formula, symmetry, functional, magnetic moment [μB/formula unit]
Nb2Be, I4/mcm, r2SCAN, 0.00